Calculated properties

With r2SCAN+rVV10, we obtain for tantalum(100) [Im-3m] with a lanthanum oxyorthosilicate (100) [P2$_1$/c] overlayer (remark: carriers leaked into the film; an idealized interface; this method failed its lab check) an inverse interface capacitance with relaxed ions of -1.3 m²/F and an added equivalent oxide thickness with relaxed ions of -0.5 Å. Calculations on ruthenium(10-10) [P6$_3$/mmc] with a barium fluoride (110) [Fm-3m] overlayer with r2SCAN+rVV10 (remark: an idealized interface; this method failed its lab check) yield an inverse interface capacitance with relaxed ions of -0.9 m²/F and an added equivalent oxide thickness with relaxed ions of -0.3 Å.